Crystal & Space group & Case & Method & Computed bandgap [eV] \\
\hline
Hf2ZrSe2Te4 & P3m1 & +0.8% uniaxial strain along [11-20] & HSE06+D3(BJ) & 0.00 \\